TlRbCl4 (#88)
functional: DFT-r2SCAN
E_form: -1.38 eV per atom

Tl2SeS2 (Imm2)
functional: DFT-r2SCAN
mass density: 6.55 g/cm^3
formation energy with respect to competing phases: 53 meV/atom
cohesive energy: 2.76 eV per atom